Calculations on Na2AlBO4 (space group I-4) with r2SCAN meta-GGA yield a mean atomic volume of 10.3 Å³ per atom. Calculations on BeZnHg3Te5 (space group Pm) (under biaxial strain of -2% in the (001) plane) with r2SCAN meta-GGA yield a mean atomic volume of 30.6 Å³ per atom. Calculations on NiNb4 (space group C2/m) with GGA-PBEsol yield a mean atomic volume of 16.1 Å³ per atom. With r2SCAN+SOC, we obtain for BaSrO2 (space group P-3m1) (periodic 2/2 multilayer) a mean atomic volume of 18.7 Å³ per atom.